Crystal & Symmetry & Functional & Result \\
\hline
LiRa2OsO6 & Fm-3m & r²SCAN & unit-cell volume (Z = 4) 564.0 Å³; volume per atom 14.10 Å³ \\
Mn4ScTa & F-43m & LDA & unit-cell volume 302.9 Å³; number of formula units Z 4 \\
AlCu17Ni3Zr13 & P1 & r²SCAN & unit-cell volume (34 atoms) 533.5 Å³ \\
MoN5Y3 & P21/c & r²SCAN & unit-cell volume 556.2 Å³; number of atoms in the cell 36; volume per atom 15.45 Å³ \\
Be2CuGe3Hf3 & P-62m & r²SCAN & unit-cell volume (9 atoms) 137.2 Å³; volume per atom 15.24 Å³ \\
Cl4SW & I4 & r2SCAN+rVV10 & unit-cell volume 322.2 Å³; number of atoms in the cell 12 \\
As6Ga2InSb3 & P3m1 & r2SCAN+D3(BJ) & unit-cell volume (Z = 1) 343.9 Å³; volume per atom 28.65 Å³ \\
AgAs2La2O & C2/m & r²SCAN & unit-cell volume 539.1 Å³; number of atoms in the cell 24; volume per atom 22.46 Å³ \\
β-NaFeO2-type GeN2Zn & - & GGA-PBEsol & unit-cell volume 181.0 Å³; number of atoms in the cell 16 \\
YCoC & P42/mmc & r2SCAN+rVV10 & unit-cell volume (Z = 2) 90.52 Å³; volume per atom 15.09 Å³ \\
Ga2In3P2Sb3 & C2 & HISS & unit-cell volume 559.6 Å³; number of formula units Z 2 \\
NaPdAg & F-43m & r²SCAN & unit-cell volume 257.0 Å³; number of atoms in the cell 12; volume per atom 21.42 Å³ \\
otavite (CCdO3) & - & PET-OMAD-S (machine-learned potential) & unit-cell volume (hexagonal axes) 343.1 Å³; number of atoms in the cell 30; volume per atom 11.44 Å³ \\
Zr4CP4 & I4/mmm & SevenNet-0 (machine-learned potential) & unit-cell volume (18 atoms) 444.6 Å³ \\
Al3As5Ga2 & I-4m2 & OFR2 & unit-cell volume 452.2 Å³; number of atoms in the cell 20 \\
AlBaNaO3 & C2/c & r²SCAN & unit-cell volume (Z = 4) 321.8 Å³ \\
CrO4Tb & I41/amd & HSE & unit-cell volume 318.2 Å³; number of formula units Z 4; volume per atom 13.26 Å³ \\
O2SbTl & C2/m & r2SCAN+rVV10 & unit-cell volume 320.5 Å³; number of formula units Z 4 \\
HgMgTe4Zn2 & Pm & r²SCAN & unit-cell volume 250.6 Å³; number of atoms in the cell 8 \\
thenardite (Na2O4S) & Fddd & GGA-PBEsol & unit-cell volume 710.1 Å³; number of formula units Z 8 \\
CdSTe4 & Pmn21 & GGA-PBEsol & unit-cell volume (Z = 2) 370.1 Å³ \\
A15 SiV3 & - & PET-OMat-S (machine-learned potential) & unit-cell volume (8 atoms) 103.9 Å³ \\
LiRuSbTi & F-43m & LDA & unit-cell volume 232.4 Å³; number of atoms in the cell 16 \\
Cl3PS & P63mc & r2SCAN+D4 & unit-cell volume (Z = 2) 302.0 Å³ \\